r2SCANh gives CuIn$_{15}$Si$_{7}$O$_{36}$(SO$_{4}$) in Pm (remark: the magnetic order is undecided) a net moment per formula unit of 0.50 μB.

DFT-r2SCAN gives Fe$_{2}$GaAl$_{2}$Te$_{2}$ in P-3m1 (remark: the magnetic order is undecided) a net magnetic moment of 0.00 μB/formula unit.

rVV10+U gives InBiCr$_{2}$O$_{6}$ in R3 (remark: another spin order may be lower) a magnetic moment per formula unit of 6.0 μB.

r2SCAN+rVV10 gives GaReI$_{6}$ in R3m a magnetic moment of 0.00 μB per formula unit.

DFT-PBEsol predicts that MnPtSb in F-43m has a total magnetization per formula unit of 4.01 Bohr magnetons.

DFT-r2SCAN predicts that PbGe$_{2}$O$_{6}$ in P2$_{1}$2$_{1}$2 has a M$_{tot}$ of 0.00 μB per formula unit.

vdW-DF3-opt2 gives Rb$_{4}$Pd$_{2}$PoSe$_{2}$S in Pmma a net moment per formula unit of 0.00 μB.

r2SCAN+rVV10 predicts that Cs$_{4}$ICl$_{3}$ in Im-3m has a total magnetic moment per formula unit of 0.00 μB.

DFT-r2SCAN gives B2 LaMg in Pm-3m a total magnetization per formula unit of 0.00 Bohr magnetons.

DFT-r2SCAN gives Be2Al2O5 in C2221 a magnetic moment of 0.00 μB/formula unit.

r2SCAN+rVV10 predicts that MgBe$_{2}$S$_{3}$ in Cmc2$_{1}$ has a magnetic moment of 0.00 μB per formula unit.

r2SCAN+rVV10 predicts that CTe2 in I-42d has a net moment of 0.00 μB/formula unit.